{"compound": "C11b niobium disilicide", "method": "PBE", "conventional cell volume [Å³]": 88.91, "number of atoms in the cell": 6}
{"compound": "InGaAl6As8 (indium gallium aluminum arsenide)", "space_group": "Imm2, #44", "method": "PBEsol", "conventional cell volume [Å³]": 752.0, "number of formula units Z": 2}
{"compound": "Sc3N2S", "space_group": "P6_3/mmc, #194", "method": "r2SCAN", "conventional cell volume [Å³]": 159.7, "number of formula units Z": 2}
{"compound": "PbCd3(CO3)4", "space_group": "R32", "method": "r2SCAN", "conventional cell volume (hexagonal axes, Z = 3) [Å³]": 749.4}
{"compound": "TiAgLiMgSe4", "space_group": "I-4, #82", "method": "HISS", "conventional cell volume (Z = 2) [Å³]": 405.1, "volume per atom [Å³]": 25.32}
{"compound": "face-centered cubic elemental lead", "method": "LDA", "conventional cell volume [Å³]": 116.4, "number of atoms in the cell": 4}
{"compound": "Zr4Ni intermetallic", "space_group": "I4/mmm, #139", "method": "SevenNet-0 (machine-learned potential)", "conventional cell volume (Z = 2) [Å³]": 206.6, "volume per atom [Å³]": 20.66}
{"compound": "VZn3 intermetallic", "space_group": "Pm-3m, #221", "method": "LDA", "conventional cell volume (Z = 1) [Å³]": 51.07}
{"compound": "Li5Zn4 intermetallic", "space_group": "P-3m1, #164", "method": "r2SCAN", "conventional cell volume (Z = 1) [Å³]": 131.1, "volume per atom [Å³]": 14.57}
{"compound": "ZrCrMn intermetallic", "space_group": "Pm, #6", "method": "r2SCAN", "conventional cell volume (Z = 4) [Å³]": 199.4, "volume per atom [Å³]": 16.62}
{"compound": "ScCa2NaSb2N6", "space_group": "C2/m, #12", "method": "r2SCAN+rVV10", "conventional cell volume [Å³]": 301.2, "number of formula units Z": 2}
{"compound": "NdTe (neodymium monotelluride)", "space_group": "Fm-3m, #225", "method": "r2SCAN+rVV10", "conventional cell volume (Z = 4) [Å³]": 253.4}